We ran GGA-PBEsol on SnGaBO4 (Pnma) and found that its volume of the conventional unit cell is 338.5 Å³, its number of formula units Z is 4 and its volume per atom is 12.09 Å³.